{"formula": "Sr2Mg3Bi4", "sg": "Cmce", "xc": "r2SCAN+rVV10", "ρλ product along the least favorable axis [×10⁻¹⁶ Ω m²]": 198}
{"formula": "VNi₉Ga₂", "sg": "P4/mmm", "xc": "r2SCAN", "ρλ product along the least favorable axis [×10⁻¹⁶ Ω m²]": 29.2, "spin polarization P of the electric current [%]": 4}
{"formula": "BaMg₁₀Zn₂", "sg": "Fmmm", "xc": "r2SCAN", "ρλ product along the least favorable axis [×10⁻¹⁶ Ω m²]": 25.9}
{"formula": "HfCo₂Ga₅", "sg": "I4/mmm", "xc": "r2SCAN", "ρλ product along the least favorable axis [×10⁻¹⁶ Ω m²]": 29.3, "spin polarization P of the electric current [%]": 18}
{"formula": "PuZnPN", "sg": "R3̄m", "xc": "r2SCAN", "ρλ product along the least favorable axis [×10⁻¹⁶ Ω m²]": 110, "spin polarization P of the electric current [%]": 100}
{"formula": "Ca₃Y₃Ni₄", "sg": "Amm2", "xc": "r2SCAN", "ρλ product along the least favorable axis [×10⁻¹⁶ Ω m²]": 28.9}
{"formula": "CaCu₂", "sg": "Imma", "xc": "r2SCAN", "ρλ product along the least favorable axis [×10⁻¹⁶ Ω m²]": 17.7}
{"formula": "Mg₄Pt", "sg": "Pbam", "xc": "r2SCAN", "ρλ product along the least favorable axis [×10⁻¹⁶ Ω m²]": 14.1}
{"formula": "NiSnAs", "sg": "P2₁/c", "xc": "r2SCAN", "ρλ product along the least favorable axis [×10⁻¹⁶ Ω m²]": 56.4}
{"formula": "La₅Sn₃Cl", "sg": "P6₃/mcm", "xc": "r2SCAN", "ρλ product along the least favorable axis [×10⁻¹⁶ Ω m²]": 110, "spin polarization P of the electric current [%]": 93}
{"formula": "Au6GaAl", "sg": "I4/mmm", "xc": "r2SCAN", "ρλ product along the least favorable axis [×10⁻¹⁶ Ω m²]": 11.2}
{"formula": "LaNiCuGaSn", "sg": "P4/nmm", "xc": "r2SCAN", "ρλ product along the least favorable axis [×10⁻¹⁶ Ω m²]": 20.4}
{"formula": "FeRh₃Ir", "sg": "P2₁/m", "xc": "r2SCAN", "ρλ product along the least favorable axis [×10⁻¹⁶ Ω m²]": 13.6}
{"formula": "Au14InAl", "sg": "Amm2", "xc": "r2SCAN", "ρλ product along the least favorable axis [×10⁻¹⁶ Ω m²]": 13.5}
{"formula": "SrCu₁₀In", "sg": "Pmmm", "xc": "r2SCAN", "ρλ product along the least favorable axis [×10⁻¹⁶ Ω m²]": 14.7}
{"formula": "ScHf₇Zr₂", "sg": "Cmmm", "xc": "r2SCAN", "ρλ product along the least favorable axis [×10⁻¹⁶ Ω m²]": 19.6}
{"formula": "Y6Au5Sn", "sg": "Cmmm", "xc": "r2SCAN", "ρλ product along the least favorable axis [×10⁻¹⁶ Ω m²]": 24.6}
{"formula": "Zr₃IrGa₅", "sg": "P6̄2m", "xc": "r2SCAN", "ρλ product along the least favorable axis [×10⁻¹⁶ Ω m²]": 33.0}
{"formula": "Hf₂ZrCo₂", "sg": "P4/mbm", "xc": "r2SCAN", "ρλ product along the least favorable axis [×10⁻¹⁶ Ω m²]": 21.8}
{"formula": "Mn₃PdS₆", "sg": "R3̄", "xc": "r2SCAN", "ρλ product along the least favorable axis [×10⁻¹⁶ Ω m²]": 189}
{"formula": "Ti₃MoIn₂", "sg": "Cmmm", "xc": "r2SCAN", "ρλ product along the least favorable axis [×10⁻¹⁶ Ω m²]": 54.1}
{"formula": "CuRhVS₄", "sg": "Imma", "xc": "r2SCAN", "ρλ product along the least favorable axis [×10⁻¹⁶ Ω m²]": 50.7, "spin polarization P of the electric current [%]": 51}
{"formula": "La2YMg5", "sg": "I4/mmm", "xc": "r2SCAN", "ρλ product along the least favorable axis [×10⁻¹⁶ Ω m²]": 28.3, "spin polarization P of the electric current [%]": -5}
{"formula": "Ta₂MnRh", "sg": "P4/mmm", "xc": "r2SCAN", "ρλ product along the least favorable axis [×10⁻¹⁶ Ω m²]": 15.8, "spin polarization P of the electric current [%]": 51}
{"formula": "Y₄MgPdZn₂", "sg": "R3̄m", "xc": "r2SCAN", "ρλ product along the least favorable axis [×10⁻¹⁶ Ω m²]": 21.5}
{"formula": "Y₂Fe₃Rh₂B₄", "sg": "Fmmm", "xc": "r2SCAN", "ρλ product along the least favorable axis [×10⁻¹⁶ Ω m²]": 93.8}
{"formula": "NbCr2Pt8", "sg": "Immm", "xc": "r2SCAN", "ρλ product along the least favorable axis [×10⁻¹⁶ Ω m²]": 37.5}
{"formula": "URu₂Si₂", "sg": "I4/mmm", "xc": "r2SCAN", "ρλ product along the least favorable axis [×10⁻¹⁶ Ω m²]": 20.7, "spin polarization P of the electric current [%]": -40}
{"formula": "Sr₂ZnIn₃", "sg": "Pmm2", "xc": "r2SCAN", "ρλ product along the least favorable axis [×10⁻¹⁶ Ω m²]": 41.0}
{"formula": "Ba₅Si₄", "sg": "C2/m", "xc": "r2SCAN", "ρλ product along the least favorable axis [×10⁻¹⁶ Ω m²]": 164}
{"formula": "CaZrMn₄Si₄", "sg": "P4/mmm", "xc": "r2SCAN", "ρλ product along the least favorable axis [×10⁻¹⁶ Ω m²]": 22.8}
{"formula": "Hf₃Zr₃In₂", "sg": "Pmmm", "xc": "r2SCAN", "ρλ product along the least favorable axis [×10⁻¹⁶ Ω m²]": 17.4}